Crystal  Space group  Method  Remark  Result
AlCuMgCa  C2/m  r2SCAN  -  formation energy relative to the convex hull 64 meV per atom; E_coh 3.01 eV per atom; total density of states (TDOS) at E_F 0.59 per eV per atom; bare Sommerfeld coefficient 5.52 mJ/(mol K²); density 3.03 g/cc
amorphous Fe30Ni30Co28Zr12  -  r2SCAN  a learned potential made the glass  vibrational contribution to the entropy at 300 K 3.76 k_B per atom; zero-point energy (ZPE) 34.1 meV per atom